Computed values

rhombohedral Na₂TlInF₆ (sodium thallium indium fluoride) [R3], +1.5% shear deformation between [0001] and [112̄0] by DFT-PBEsol → static permittivity 8.2
Pd8Ge2As [Immm] by DFT-r2SCAN → states at the Fermi level 0.33 per eV per atom
orthorhombic Mn₃Co₂RuAs₃ (manganese cobalt ruthenium arsenide) [Amm2] by DFT-r2SCAN → plasma frequency 3.24 eV, rms Fermi velocity 3.42 ×10⁵ m/s, resistivity times mean free path 17.1 ×10⁻¹⁶ Ω m², lowest plasma frequency 2.51 eV, highest plasma frequency 3.99 eV, resistivity times mean free path along best axis 11.6 ×10⁻¹⁶ Ω m²
tetragonal intermetallic TiNb₂Pd [P4mm] by DFT-r2SCAN → mean Bader charge (Ti) 1.08 e, mean Bader charge (Nb) 0.10 e, mean Bader charge (Pd) -1.29 e
rhombohedral PbSnSe₂ (lead tin selenide) [R3̄m] by G0W0 from r2SCAN → lifetime of electrons at 2 eV by G0W0 27.8 fs, inelastic mean free path of electrons at 2 eV by G0W0 30.2 nm, inelastic mean free path of electrons at 5 eV by G0W0 2.7 nm, lifetime of holes at 2 eV by G0W0 29.3 fs, inelastic mean free path of holes at 2 eV by G0W0 20.0 nm
tetragonal intermetallic ZrMn₄Al₈ [I4/mmm], (100)-oriented surface, ZrAl₄-terminated, with Al beneath by DFT-r2SCAN → work function 4.33 eV
Pt(110) contact to ML Bi₂Te₃ by r2SCAN+rVV10 (remark: the sheet didn't stay whole) → unrelaxed work of separation 3.486 J/m², spacing 1.582 Å, work function of the contact 5.586 eV, change of vacuum level on adding the sheet -0.844 eV
tetragonal intermetallic HfZr₄Fe₅ [P4/mmm] by DFT-r2SCAN → log moment slope with log volume 3.51, hydrostatic bulk modulus 129 GPa
triclinic C₁₇H₁₆N₂ [P1̄], H vacancy defect, chemical potentials from equilibrium with the compound's decomposition products, position 2i, (x, y, z) = (0.44, 0.54, 0.37) by r2SCAN+rVV10 with HSE06 band edges → formation energy with Fermi level in mid gap 1.66 eV
rhombohedral intermetallic TiPt₂Al₄ [R3̄m] by DFT-PBEsol → energy of formation -0.86 eV/atom
trigonal CsScMnI₆ (cesium scandium manganese iodide) [P312] by DFT-HSE06 → energy of formation -1.42 eV/atom
orthorhombic intermetallic Sr₃Mg₄Ga₄ [Immm] by DFT-r2SCAN → permittivity at 633 nm (ε1) -5.3, permittivity at 633 nm (ε2) 11
γ-Ca₂SiO₄ [Pnma] by Boltzmann equation in r2SCAN → share of the lattice thermal conductivity that is tunnelling between modes at 300 K by the Boltzmann equation in r2SCAN 5.72 %, ratio of the best direction's lattice thermal conductivity to the worst's at 300 K by the Boltzmann equation in r2SCAN 1.69, lattice thermal conductivity in its worst direction at 300 K by the Boltzmann equation in r2SCAN 5.28 W/(m K), mean width of the phonons, as a share of their frequency, at 300 K by the Boltzmann equation in r2SCAN 1.45 %, mean lattice thermal conductivity in r2SCAN at 300 K 7.44 W/(m K)
Fe2P-type Mn₂P by DFT-r2SCAN (remark: metallic, and in good metals electrons carry most of the heat) → bulk over shear modulus 1.28, longitudinal sound speed 6.04 km/s, transverse sound speed 3.73 km/s, mean sound speed 4.12 km/s, Debye temperature 529 K, minimum lattice thermal conductivity 1.4 W/(m K)
rhombohedral intermetallic Ti₄Pt₃ [R3̄], neutral Ti vacancy defect (site 2 of 3), calculated in a cell of 28 atoms by DFT-r2SCAN → density of states within about 0.4 eV of the Fermi level 0.903 states/eV per atom
Ta3RuN [Cmcm] by DFT-r2SCAN → electrons per atom (filled shells, Ta 5d) 3.7, band centre from the Fermi level (filled shells, Ta 5d) -3.11 eV, electrons per atom (filled shells, Ru 4d) 7.3, band centre from the Fermi level (filled shells, Ru 4d) -3.13 eV, electrons per atom (filled shells, N 2p) 4.1, band centre from the Fermi level (filled shells, N 2p) -6.79 eV
monoclinic Y₂Hf₂O₇ (yttrium hafnium oxide) [C2/m] by DFT-r2SCAN (remark: without LO-TO splitting) → top optical phonon 857 cm-1
cubic intermetallic MgZrCo₄ [F4̄3m] by DFT-r2SCAN → energy of formation -0.15 eV/atom
trigonal TiSnS₄ (titanium tin sulfide) [P3̄m1] by SOGGA11-X → calculated smallest direct gap 3.036 eV
monoclinic C₆H₆BrCuNO₄ [P2₁/c] by r2SCAN+rVV10 → energy above hull 271 meV/atom, cohesive energy 4.73 eV/atom, density 2.41 g/cm³
amorphous O₀.₆₆₆₇Si₀.₃₃₃₃, Se dopant on a Si site by DFT-HSE06 (remark: this method missed its lab check; a learned potential made the glass; HSE06 spreads holes too much in silica) → standard deviation over sites of the vertical level above valence band (charge +2 to +1) 0.53 eV, standard deviation over sites of the vertical level above valence band (charge +1 to 0) 0.20 eV, standard deviation over sites of the vertical level above valence band (charge 0 to +1) 0.28 eV, standard deviation over sites of the vertical level above valence band (charge -1 to 0) 0.63 eV
orthorhombic In₅Ge (indium germanide) [Cmmm] by DFT-r2SCAN → unscreened plasma energy of free electrons 8.08 eV, least unscreened plasma energy over polarisations 6.05 eV, lowest plasmon 11.81 eV, plasmonic quality −ε1/ε2 at 633 nm 1.9, sunlight absorbed by an opaque piece 13 %, daylight through a 10 nm film 13 %
orthorhombic Sc₇Co₂Te₂ (scandium cobalt telluride) [Imm2] by DFT-r2SCAN → shear modulus 33.6 GPa, Young's modulus 87.6 GPa, Poisson ratio 0.30, density 4.87 g/cm³, hydrostatic bulk modulus 74.0 GPa, universal anisotropy index 0.23
orthorhombic MgHg₂S₃ (magnesium mercury sulfide) [Imm2], (110)-oriented surface, terminated by a half layer of Mg, with S beneath by r2SCAN+rVV10 → surface energy 0.62 J/m2